Formula & Space group & System & Functional & Result \\
\hline
Ba2ScTaSe6 & Fm-3m & - & r2SCAN+rVV10 & bulk over shear modulus 2.02; longitudinal sound speed 4.30 km/s; transverse sound speed 2.35 km/s; mean sound speed 2.62 km/s; Debye temperature 259 K; minimum lattice thermal conductivity 0.55 W/(m K) \\
tetragonal ordered Zr₀.₇₅Ti₀.₂₅O₂ & I-42m & hole transport & r2SCAN + SOC & Seebeck coefficient at 300 K (doping 1e+18 per cm³) 703 μV/K; Seebeck coefficient at 300 K (doping 1e+19 per cm³) 506 μV/K; Seebeck coefficient at 300 K (doping 1e+20 per cm³) 315 μV/K; Seebeck coefficient at 300 K (doping 1e+21 per cm³) 158 μV/K \\